Task: estimate the HSE06 result for trigonal SrScIr2Ga2 (P-3m1).
Answer: unit cell volume 122.4 Å³ and number of formula units Z 1

Task: estimate the SevenNet-l3i5 (machine-learned potential) result for B2 TiZn.
Answer: cell volume (Z = 1) 31.18 Å³

Task: estimate the HSE06 result for rhombohedral CaHf(BO3)2 (R-3).
Answer: cell volume V (hexagonal axes) 339.3 Å³ and number of formula units Z 3

Q: What does GGA-PBE give for orthorhombic SnPbZr2O6 (Pmm2)?
A: The conventional cell volume (Z = 1) is 149.3 Å³.

Q: What does HSE06 give for tetragonal Cu3AsSe4 (I-42m)?
A: The cell volume V is 346.3 Å³ and the number of atoms in the cell is 16.

Q: What does GGA-PBE give for orthorhombic Pb2CdAs2 (Cmc2_1)?
A: The volume of the unit cell is 571.6 Å³ and the number of formula units Z is 4.

Task: estimate the r²SCAN result for tetragonal Pd3Cd2 (I4/mmm).
Answer: cell volume (Z = 2) 165.0 Å³

Q: What does r²SCAN give for tetragonal ScHfN2 (I4_1/amd)?
A: The unit cell volume is 548.2 Å³ and the number of formula units Z is 12.

Q: What does BEEF-vdW give for trigonal NbWGeC3 (P3m1)?
A: The unit-cell volume (6 atoms) is 79.38 Å³.

Q: What does r²SCAN give for monoclinic Ca3Hf2TaN6 (C2/m)?
A: The unit cell volume is 302.9 Å³ and the number of formula units Z is 2.

Q: What does HSE06 give for monoclinic ZnSbTe2Cl (C2/m)?
A: The unit cell volume (20 atoms) is 591.0 Å³.

Task: estimate the PET-OMAD-S (machine-learned potential) result for orthorhombic Al2B3N4P (Imm2).
Answer: conventional cell volume 174.8 Å³ and number of atoms in the cell 20

Task: estimate the r²SCAN result for trigonal Ba3MgTaNbO9 (P3m1).
Answer: volume of the unit cell 205.7 Å³, number of formula units Z 1 and volume per atom 13.71 Å³

Q: What does PET-OMAD-S (machine-learned potential) give for orthorhombic SnHf2SiO8 (Cmmm)?
A: The volume of the unit cell is 267.0 Å³, the number of formula units Z is 2 and the volume per atom is 11.13 Å³.

Task: estimate the GGA-PBE result for rhombohedral MgB2SnO6 (R-3).
Answer: unit-cell volume (hexagonal axes, 30 atoms) 297.4 Å³ and volume per atom 9.915 Å³

Task: estimate the r2SCAN+rVV10 result for monoclinic CsSiBr3 (P2_1/m).
Answer: unit cell volume (Z = 2) 361.9 Å³